Computed values

compound  symmetry  functional  result
Ag8Hg3Ge4WO16  P1  r²SCAN  total moment μ_tot 0.00 μB per formula unit
ScHfW2B6  Amm2  r²SCAN  total magnetic moment 0.00 μB/formula unit